| Compound | Space group | System | Method | Remark | Result |
|---|---|---|---|---|---|
| C5FeO5 | #15 | - | HSE06+BSE | - | first bright exciton energy E_X 2.333 eV |
| Cs3Ag2PbF9 | #164 | - | r2SCAN | - | DOS(E_F) (with SOC) 0.27 per eV per atom |
| CrRu5 | #8 | (010) face, 6.7 Å film | PBEsol | doubtful | magnetization M 0.1 Bohr magnetons per atom |
| C18H14N4O6Zn | P-1 | - | r²SCAN+rVV10 | - | pressure derivative of the band gap -25.5 meV/GPa; theoretical volume deformation potential of the band gap a_V 0.42 eV; theoretical hydrostatic deformation potential of the lowest direct gap (dE/d ln V) 0.65 eV; B 16.4 GPa |